DFT results

At the r²SCAN+U level, Na₂LiMoF₆ in P2₁/c, No. 14 (remark: the magnetic order is undecided) shows a maximum magnetic moment on an individual atom of 1.74 Bohr magnetons, a magnetisation μ_0M of 0.30 T and an energy by which FM order is favored over the best competing order of 0.0 meV per magnetic atom.
At the DFT (r2SCAN) level, PbRuO₃ in Imma, No. 74 shows a maximum magnetic moment on an individual atom of 1.09 Bohr magnetons, a magnetisation μ_0M of 0.37 T, a Fermi-level spin polarization magnitude of 83 % and an energy by which FM order is favored over the best competing order of 30 meV per magnetic atom.
At the DFT (PBE) level, MgVO₂ in R-3m, No. 166 shows a maximum magnetic moment on an individual atom of 1.81 Bohr magnetons, a magnetisation μ_0M of 0.00 T and an energy by which FM order is favored over the best competing order of -490 meV per magnetic atom.
According to DFT (r2SCAN), KIrO3 in Pm-3m has a maximum magnetic moment on an individual atom of 0.77 Bohr magnetons, a magnetisation μ_0M of 0.37 T, a Fermi-level spin polarization magnitude of 3 % and an energy by which FM order is favored over the best competing order of 51 meV per magnetic atom.